1. rhombohedral SiGe in R3m: PET-OMAD-S (machine-learned potential) unit cell volume (hexagonal axes, 42 atoms) 890.4 Å³
2. rhombohedral AgBiO$_2$ in R$\bar{3}$m: PET-MAD-S 1.6 (machine-learned potential) unit cell volume (hexagonal axes, 12 atoms) 220.7 Å³
3. hexagonal La$_2$FeCuGe$_2$ in P$\bar{6}$m2: PBEsol unit cell volume (6 atoms) 126.2 Å³, volume per atom 21.04 Å³
4. tetragonal MgHgSn$_2$P$_4$ in I$\bar{4}$: HISS+SOC unit cell volume (16 atoms) 393.7 Å³, volume per atom 24.60 Å³
5. tetragonal NiCu$_2$In in P4/mmm: PBEsol unit cell volume (4 atoms) 52.78 Å³, volume per atom 13.20 Å³
6. monoclinic SrLaNiRuO$_6$ in Pc: r²SCAN unit cell volume (Z = 2) 241.8 Å³, volume per atom 12.09 Å³
7. orthorhombic potassium triselenide in Pnma: HSE06 unit cell volume (Z = 4) 636.8 Å³, volume per atom 31.84 Å³
8. monoclinic CaZn$_2$PCl$_3$ in Pm: PET-OMAD-S+D3(BJ) (machine-learned potential) unit cell volume 159.6 Å³, number of atoms in the cell 7, volume per atom 22.80 Å³
9. tetragonal MgCdS$_2$ in I$\bar{4}$2d: HSE06 unit cell volume (16 atoms) 384.3 Å³
10. triclinic ZrSOI$_2$ in P$\bar{1}$: SevenNet-l3i5+D3(BJ) (machine-learned potential) unit cell volume (10 atoms) 275.6 Å³
11. cubic CuGaCr$_4$S$_8$ in F$\bar{4}$3m: r²SCAN unit cell volume 982.8 Å³, number of atoms in the cell 56
12. orthorhombic CoFeGe4 in Cmmm, #65: r²SCAN unit cell volume 199.0 Å³, number of atoms in the cell 12
13. CuAl2-type Zr$_2$Ni: LDA unit cell volume (Z = 4) 206.0 Å³
14. La3YNi4O10 in Pm: PBEsol unit cell volume 223.7 Å³, number of formula units Z 1, volume per atom 12.43 Å³
15. orthorhombic GdSeBr in Pmmn: r2SCAN+rVV10 unit cell volume 188.0 Å³, number of formula units Z 2
16. TiAs in P63/mmc: r²SCAN unit cell volume 138.2 Å³, number of formula units Z 4
17. rhombohedral Hf$_2$Ti$_6$WN$_9$ in R3m: r²SCAN unit cell volume (hexagonal axes, 162 atoms) 1633 Å³
18. Fe4Pt5Ni in P4/mmm: r²SCAN unit cell volume 137.6 Å³, number of formula units Z 1
19. InBi in Immm: PBEsol unit cell volume (Z = 2) 116.0 Å³
20. InScZnO4 in R3m: AM05 unit cell volume (hexagonal axes, Z = 3) 264.6 Å³, volume per atom 12.60 Å³
21. cubic caesium lithium tungstate in F$\bar{4}$3m: AM05 unit cell volume 602.2 Å³, number of formula units Z 4
22. hexagonal La$_{10}$Pb$_3$Sb$_3$ in P$\bar{6}$2m: r2SCAN+rVV10 unit cell volume (Z = 1) 541.0 Å³
23. tetragonal Ti$_5$MoAl$_{10}$ in P4mm: PBEsol unit cell volume 247.4 Å³, number of formula units Z 1, volume per atom 15.46 Å³
24. WMoS3Se in Cm: PBE+D3(BJ) unit cell volume 215.2 Å³, number of atoms in the cell 12
25. monoclinic NbPt$_3$ in P2$_1$/m: HSEsol unit cell volume 242.4 Å³, number of atoms in the cell 16
26. PrVO3 in Pm-3m: PBEsol+U (remark: doubtful: the cell isn't fully relaxed) unit cell volume (5 atoms) 55.47 Å³, volume per atom 11.09 Å³
27. tetragonal Zr$_4$Hf$_3$TiGe$_4$ in I$\bar{4}$2m: PET-MAD-S 1.6 (machine-learned potential) unit cell volume 472.6 Å³, number of formula units Z 2
28. tetragonal Au$_5$AgP in P4/mmm: r²SCAN unit cell volume 125.0 Å³, number of atoms in the cell 7, volume per atom 17.85 Å³
29. monoclinic Si$_3$O$_5$(OH)$_2$ in C2: r2SCAN+rVV10 unit cell volume 550.6 Å³, number of formula units Z 4, volume per atom 11.47 Å³
30. monoclinic Sn$_4$Ge$_4$SeS$_7$ in Pm: rev-vdW-DF2 unit cell volume 368.8 Å³, number of atoms in the cell 16
31. tetragonal platinum dibismuthide in I4/mmm: r2SCAN+rVV10 unit cell volume 149.5 Å³, number of formula units Z 2
32. monoclinic ScAs$_3$Se$_4$Te$_2$ in Cm: r2SCAN+D3(BJ) unit cell volume 522.3 Å³, number of formula units Z 2